Computed values

| crystal | system | theory | remark | result |
|---|---|---|---|---|
| a-Si–N–O (40 at.% Si, 40 at.% N and 20 at.% O) | Te_Si defect | HSE | this method failed its lab check in oxides; a learned potential made the glass; often metastable | SD of the (+2/+1) level above E_V over sites 0.75 eV; SD of the (+2/0) level above E_V over sites 0.42 eV |
| amorphous LaAlO3 | Si on O's site | HSE | this method failed its lab check; a learned potential made the glass | SD of the (+2/-2) level above E_V over sites 0.18 eV |